DFT results

K4ZnAsP (space group R3m); LDA; conventional cell volume (hexagonal axes, Z = 3): 684.4 Å³
CsBeI3 (space group R3m); r²SCAN; conventional cell volume (hexagonal axes): 672.2 Å³; number of formula units Z: 3